First-principles data

## Cu3TaTe4 in Fmm2, No. 42
r²SCAN results
K0: 36 GPa

## Fe3Si in P4/mmm
r²SCAN results
K0: 166 GPa